Calculated properties

Ti3W13 in Amm2 by r2SCAN => cell volume 506.6 Å³, number of formula units Z 2, volume per atom 15.83 Å³
Cu2CdGeO4 in P-3m1 by PBE+D3(BJ) => unit cell volume (Z = 1) 93.46 Å³